Simulation summary

Compound & Symmetry & Theory & Remark & Result \\
\hline
AgBi4Te2 & No. 156 & r²SCAN+rVV10 & - & total magnetic moment per formula unit 0.00 μB \\
GdNiSb & No. 216 & r2SCAN meta-GGA & other calculations of this phase find no net moment & total magnetic moment 7.00 μB/formula unit \\
AgSbSr2 & No. 225 & r2SCAN meta-GGA & - & total spin moment 0.00 μB/formula unit \\
Lu2NiPd & No. 166 & r2SCAN meta-GGA & - & total spin moment per formula unit 0.00 μB \\